Computed values

r²SCAN gives a (111)-oriented GaPd₂CeSi surface [#129] a surface energy of 1.35 J/m2.